Simulation summary

When rutile SnO2 [P42/mnm] is calculated with r2SCAN, at 300 K with vibrations, the conventional cell volume (6 atoms) is 73.02 Å³.

When Cu2S2Se2SnZn [Fmm2] is calculated with DFT-LDA, the conventional cell volume is 667.8 Å³ and the number of formula units Z is 4.

When AuMgPt [Cmmm] is calculated with r²SCAN, the cell volume is 194.5 Å³ and the number of atoms in the cell is 12.

When FeSi [P63/mmc] is calculated with GGA-PBE, the unit cell volume is 46.18 Å³, the number of formula units Z is 2 and the volume per atom is 11.54 Å³.

We ran r²SCAN on CInTi2 MAX phase and found that its cell volume V is 120.1 Å³ and its number of atoms in the cell is 8.

We ran r²SCAN on Cu2ISr2 [R-3m] and found that its unit-cell volume (hexagonal axes) is 436.4 Å³, its number of atoms in the cell is 15 and its volume per atom is 29.09 Å³.

We ran r2SCAN+U on KMn3O6 [P21/c] and found that its volume of the conventional unit cell is 561.2 Å³ and its number of atoms in the cell is 40.

We ran TPSS on ordered Sn0.5Ge1.5Pb3 [I-4m2] and found that its volume of the conventional unit cell (20 atoms) is 725.9 Å³.

When Au3Fe [C2/m] is calculated with GGA-PBEsol, the cell volume is 126.7 Å³ and the number of atoms in the cell is 8.

When BaSrHfTiO6 [Pmm2] is calculated with GGA-PBEsol, the unit cell volume is 132.4 Å³ and the number of atoms in the cell is 10.

We ran r2SCAN+D4 on chalcostibite CuS2Sb and found that its unit cell volume (Z = 4) is 329.0 Å³.

When Ge2PbTa [P-4m2] is calculated with PET-OMAD-S (machine-learned potential), the unit cell volume is 113.6 Å³ and the number of formula units Z is 1.